compound; symmetry; method; result
In2Nb2TiLi; P4mm; r²SCAN; "volume of the conventional unit cell (6 atoms) 112.0 Å³; volume per atom 18.67 Å³"
In3WMn4; P4/mmm; MACE-MPA-0 (machine-learned potential); unit-cell volume (Z = 1) 132.8 Å³
RuIr2NiSi8; Cmmm; GGA-PBEsol; "volume of the conventional unit cell 349.8 Å³; number of atoms in the cell 24"
CuCoBa4O6; C2/m; r2SCAN+rVV10; "unit cell volume (24 atoms) 411.6 Å³; volume per atom 17.15 Å³"
GaAl3P2As2; R3m; r²SCAN; "cell volume (hexagonal axes) 519.2 Å³; number of atoms in the cell 24; volume per atom 21.64 Å³"
Ir3V2Mg; P4/mmm; GGA-PBEsol; "unit-cell volume 83.92 Å³; number of atoms in the cell 6; volume per atom 13.99 Å³"
ZnW2O4; Fd-3m; HSE; volume of the unit cell (56 atoms) 614.8 Å³
Cu6NaKS4; P-3m1; r2SCAN+rVV10; "unit cell volume 254.5 Å³; number of atoms in the cell 12"
YNi2Si2; I4/mmm; GGA-PBEsol; "conventional cell volume 145.5 Å³; number of formula units Z 2"
Re2WS2Se4; Cm; r2SCAN+D3(BJ); "cell volume V 354.5 Å³; number of atoms in the cell 18"
Al3Cu2NiZr3; P-62m; r²SCAN; "unit cell volume 146.3 Å³; number of formula units Z 1"
rock-salt VC; Fm-3m; r²SCAN; "unit-cell volume (8 atoms) 71.38 Å³; volume per atom 8.923 Å³"
BiHgCaF; P4/nmm; r²SCAN; volume of the conventional unit cell (Z = 2) 185.3 Å³
Nb4O5; I-4m2; r²SCAN; volume of the unit cell (36 atoms) 443.2 Å³
L10 VPt; -; GGA-PBEsol; cell volume (Z = 1) 27.68 Å³
NiAgKF6; F-43m; r2SCAN+U; unit cell volume (Z = 4) 523.4 Å³
CdSrCs2Br6; Fm-3m; PET-MAD-S 1.6 (machine-learned potential); "volume of the unit cell 1514 Å³; number of atoms in the cell 40"
Al3PSb2; P3m1; HISS+SOC; "unit cell volume 155.5 Å³; number of formula units Z 1"
Ti2NbRh; Fm-3m; r²SCAN; "volume of the unit cell (Z = 4) 251.7 Å³; volume per atom 15.73 Å³"
Zn3Mg2S4Se; R3m; PET-MAD-S 1.6 (machine-learned potential); "unit cell volume (hexagonal axes) 643.9 Å³; number of formula units Z 3; volume per atom 21.46 Å³"
C52H32N6; P-1; rVV10; "unit cell volume 909.7 Å³; number of atoms in the cell 90; volume per atom 10.11 Å³"
Ru4Nb5Ta; C2/m; r²SCAN; "cell volume 321.6 Å³; number of formula units Z 2"
Al4ZnCu15; P4/mmm; r²SCAN; "conventional cell volume 240.8 Å³; number of formula units Z 1"
SnLi4S4; I-42m; r²SCAN; "volume of the unit cell 385.0 Å³; number of formula units Z 2"